Simulation summary

Crystal  Space group  Theory  Hull distance [meV/atom]  Cohesive energy [eV/atom]  DOS(EF) [per eV per atom]  Unrenormalised electronic heat capacity coefficient [mJ/(mol K²)]  Crystallographic density Dx [g/cm^3]
titanium molybdenum carbide (Ti2Mo2C3)  C2/m  DFT (r2SCAN)  35  6.83  0.35  5.74  6.78